compound	space group	system	functional	remark	result
YInO₃(11-20) grown on HfS₂(0001)	-	-	r2SCAN+rVV10	-	ideal work of separation (W_sep) 0.36 J/m^2; shortest nearest-neighbor distance across the interface 2.72 angstrom; interface dipole 0.39 eV
NiGeO3	Pmma	(201) surface, ending in O over O and O	r2SCAN+U	-	energy of filled surface states above the top of the valence band 0.16 eV; tensile surface stress τ averaged over in-plane directions 0.4 N/m
HfVPd₁₄	P4/mmm, no. 123	-	r²SCAN	-	magnetization M 0.09 μB per atom
La2GeS5	P21/c	at 300 K	r²SCAN	-	frequency at 50% cumulative lattice thermal conductivity 35 cm-1; frequency at 90% cumulative lattice thermal conductivity 85 cm-1
HfIr	P21/m	-	r²SCAN	-	η of the EFG at Hf 0.72
Ag₂Sc₂ZrS₆	P-31m, no. 162	positive charge carriers (holes)	r2SCAN + SOC	The undoped crystal's own electrons and holes change the coefficient by 10 μV/K or more up to 10¹⁸ per cm³ at 900 K, and the second set's often at heavier doping and lower temperature too. Those values hang on the gap, and on giving electrons and holes the same relaxation time. r2SCAN usually makes a gap too narrow. HSE06 gives these bands a gap of 1.69 eV	Seebeck coefficient at 900 K and a carrier concentration of 1e+18 cm⁻³ 642 μV K⁻¹; Seebeck coefficient at 900 K and a carrier concentration of 1e+19 cm⁻³ 534 μV K⁻¹; Seebeck coefficient at 900 K and a carrier concentration of 1e+20 cm⁻³ 337 μV K⁻¹; Seebeck coefficient at 900 K and a carrier concentration of 1e+21 cm⁻³ 146 μV K⁻¹
InGa₃Al₂As₆	C2, no. 5	zinc replacing gallium (site 1 of 2), substitution level 1/12	rev-vdW-DF2	doubtful: it includes the strain energy of another functional's geometry	substitution energy 0.60 eV
Cu2HgPbTe4	I-42m	-	PET-OMAD-S (machine-learned potential)	-	elastic stiffness c44 18.13 GPa; ν (Hill average) 0.370; polycrystalline longitudinal sound velocity 3.010 km/s; isotropic aggregate V_S 1.368 km/s; Debye temperature from elastic wave velocities 147.1 K